Computed values

With r2SCAN, we obtain for CoHfTa [Fmmm] a volume of the unit cell of 391.4 Å³, a number of formula units Z of 8 and a volume per atom of 16.31 Å³. Calculations on Bi₂Hf₆Pd [P6̄2m] with r2SCAN yield a volume of the unit cell (Z = 1) of 197.2 Å³. Calculations on NiPbY [Pnma] with r2SCAN yield a cell volume (12 atoms) of 253.1 Å³ and a volume per atom of 21.09 Å³. With PET-OMat-S (machine-learned potential), we obtain for Al₃Fe₄Si [P4/mmm] a unit cell volume of 91.92 Å³ and a number of atoms in the cell of 8. Calculations on CsSi [I-42m] with r2SCAN+rVV10 yield a cell volume of 660.0 Å³ and a number of formula units Z of 8. With r2SCAN, we obtain for SrCo2Al9 [P6/mmm] a cell volume V (Z = 1) of 208.1 Å³. Calculations on As₂BaHg₂ [I4₁/amd] with r2SCAN yield a volume of the unit cell (Z = 4) of 655.2 Å³. Calculations on C₂₈H₁₄Br₂N₄ [P1̄] with rVV10 yield a unit-cell volume of 518.0 Å³ and a number of formula units Z of 1. Calculations on NbNi₃ [R3̄m] with PET-OMat-S (machine-learned potential) yield a volume of the unit cell (hexagonal axes) of 447.1 Å³, a number of atoms in the cell of 36 and a volume per atom of 12.42 Å³. Calculations on β-BeO with SevenNet-l3i5 (machine-learned potential) yield a unit-cell volume (8 atoms) of 58.36 Å³. With r2SCAN, we obtain for GaGePt₄Sc₂ [P4/mmm] a cell volume of 128.1 Å³ and a number of atoms in the cell of 8. With PBEsol, we obtain for Si₄TaTi [F222] a unit cell volume of 337.4 Å³ and a number of formula units Z of 4. Calculations on MnP-type PdSi with PET-OMAD-S (machine-learned potential) yield a volume of the unit cell (8 atoms) of 116.2 Å³ and a volume per atom of 14.53 Å³. With SevenNet-0 (machine-learned potential), we obtain for Ag₂La₂S₅SeSr₂ [Cm] a cell volume V of 620.8 Å³, a number of atoms in the cell of 24 and a volume per atom of 25.87 Å³. With PBEsol, we obtain for GeO₄Zn₂ [R3̄] a unit cell volume (hexagonal axes, Z = 18) of 1675 Å³. Calculations on MgN₂Si [R3m] with PET-MAD-S 1.6 (machine-learned potential) yield a unit cell volume (hexagonal axes, Z = 3) of 129.5 Å³. Calculations on Mn₂O₆Rb₃V [P1̄] with PBE+U yield a unit cell volume (Z = 2) of 437.8 Å³. With r2SCAN+D4, we obtain for Ag₂AlGaTe₆Zn₂ [P1] a conventional cell volume of 355.6 Å³ and a number of atoms in the cell of 12. Calculations on AlClO [Pmmn] with rVV10 yield a unit cell volume of 90.53 Å³ and a number of formula units Z of 2. Calculations on BaLu2PdO5 [P4/mbm] with r2SCAN yield a unit cell volume of 241.2 Å³ and a number of atoms in the cell of 18. With r2SCAN, we obtain for Ba₂CuPPd₆ [R3̄m] a cell volume V (hexagonal axes, 30 atoms) of 617.7 Å³ and a volume per atom of 20.59 Å³. With PET-OMat-S (machine-learned potential), we obtain for BaGe₂Mg₂Sr [P4mm] a cell volume of 168.9 Å³ and a number of formula units Z of 1. With r2SCAN+rVV10, we obtain for BrKN [C2/m] a unit-cell volume of 369.0 Å³ and a number of formula units Z of 4. Calculations on α-GeSe with rev-vdW-DF2 yield a volume of the conventional unit cell (Z = 4) of 187.0 Å³. With MACE-MPA-0 (machine-learned potential), we obtain for BPt₆Sc₂ [Fm3̄m] a cell volume of 552.9 Å³ and a number of atoms in the cell of 36. Calculations on C₄MoTi₄ [I4/m] with r2SCAN yield a volume of the conventional unit cell (18 atoms) of 200.9 Å³. With SevenNet-l3i5 (machine-learned potential), we obtain for Al₈As₃P₅ [Pm] a unit cell volume of 347.5 Å³, a number of formula units Z of 1 and a volume per atom of 21.72 Å³. With PBEsol, we obtain for Al₅Rh [Amm2] a volume of the conventional unit cell of 181.2 Å³ and a number of atoms in the cell of 12. Calculations on Br₂I₄K₂NaRh [C2/m] with r2SCAN+D3(BJ) yield a conventional cell volume (Z = 2) of 706.6 Å³. With r2SCAN, we obtain for CsF₄I [I4/mcm] a cell volume of 574.6 Å³ and a number of formula units Z of 4. Calculations on Be₃Cd₅Mg₂S₁₀ [I4̄] with HSE06 yield a unit cell volume (Z = 4) of 1674 Å³. Calculations on Na2GeO3 [Cmc21] with PBE yield a unit-cell volume (24 atoms) of 350.1 Å³.